DFT results

CaCu2Zn2B in P4/mmm by vdW-DF-cx -> cell volume (Z = 1) 88.96 Å³, volume per atom 14.83 Å³
HfVB2 in P4/mmm by DFT (PBEsol) -> cell volume 46.55 Å³, number of atoms in the cell 4
RbAu3NI in P3m1 by PET-OMat-S (machine-learned potential) -> cell volume 187.4 Å³, number of formula units Z 1, volume per atom 31.23 Å³
KOsOCl4 in C2/m by rVV10 -> cell volume (Z = 2) 310.7 Å³
HgCdSBr in Cmmm by BEEF-vdW -> cell volume (Z = 8) 969.6 Å³
MgZnSeS in P3m1 by DFT (r2SCAN) -> cell volume 91.00 Å³, number of atoms in the cell 4, volume per atom 22.75 Å³
Lu5Sn3 in P6_3/mcm by DFT (PBE) -> cell volume 425.8 Å³, number of atoms in the cell 16
La2CoGa6 in Fm-3m by DFT (r2SCAN) -> cell volume 700.9 Å³, number of formula units Z 4